Simulation summary

MACE-MPA-0 (machine-learned potential) predicts that Pt4PdLa in Cmmm (at the lattice parameters of LaPdNi4) (remark: without LO-TO splitting) has a highest zone-center phonon frequency of 349 cm-1.